compound  symmetry  system  functional  remark  result
praseodymium bromide (10-11) [P63/m]/molybdenum ditelluride (0001) [P63/mmc] interface  -  -  r2SCAN+rVV10 with HSE06 band edges  4f levels left out  ΔEv (film relative to the substrate) -2.61 eV; ΔEc (film relative to the substrate) 0.496 eV
Rb3BAs2  C2/c, monoclinic  hole carriers  HSE06+SOC  -  thermoelectric power at 900 K and a carrier density of 1e+18 cm⁻³ 732 μV K⁻¹; thermoelectric power at 900 K and a carrier density of 1e+19 cm⁻³ 534 μV K⁻¹; thermoelectric power at 900 K and a carrier density of 1e+20 cm⁻³ 337 μV K⁻¹; thermoelectric power at 900 K and a carrier density of 1e+21 cm⁻³ 149 μV K⁻¹
InGa3AsSb3  Cm, monoclinic  at 6 GPa  r²SCAN  without LO-TO splitting  ω_max(Γ) 203 cm⁻¹
Y2Hf2PO2N2Cl  P-3m1  temperature: 300  Boltzmann equation in PET-MAD, on a structure that the potential relaxed and DFT didn't  -  MLIP-predicted mean relative line width of the phonon modes at 300 K from the Peierls-Boltzmann equation 13.30 %
magnesium indium sulfide  P-42m, tetragonal  -  BLYP  -  calculated E_gap 1.41 eV
CaRhF6  R-3m, rhombohedral  -  TM  -  DOS within ~0.2 eV of EF 0.592 states/eV per atom; near-EF spin polarization -99.51 %; highest spin moment of any atom 0.637 μ_B
NiPt  Cmm2, orthorhombic  -  r²SCAN  -  Pt-site μ_spin magnitude (incl. SOC) 0.28 μ_B; total spin magnetization with SOC 1.15 μB per formula unit
RbCu3Se2  P-3m1, trigonal  -  r2SCAN+rVV10  -  mn* parallel to the (001) plane 0.33 m0; conduction-band effective mass along c 1.6 m0
LaZr2Pt2  I4/mmm  -  r²SCAN  -  shear modulus of elasticity 38.2 GPa; E 103 GPa; Poisson ratio (ν) 0.35; mass density 10 g/cm3; bulk modulus (K) 117 GPa; elastic anisotropy (universal index) 0.33
4H-silicon carbide  -  Ar_i migration, neutral charge state  r²SCAN  At the highest saddle the closed shell isn't the lowest electronic state; this method missed its lab check  E_mig (within the (0 0 1) plane) 2.15 eV
Ba2NiN2  I4/mmm, tetragonal  -  HSE  -  a-axis length 4.097 Å; c 12.81 Å; mass density 5.583 g/cm3; mean NN distance 2.153 Å; closest atom–atom distance 1.743 Å
amorphous 27.4Ta2O5·45.9HfO2·26.8SiO2  -  -  r2SCAN+rVV10  a learned potential made the glass  ρ 7.013 g/cm3; E 95.864 GPa; mean cation coordination number 5.463; average bond length 1.957 Å; formation energy -3.226 eV/atom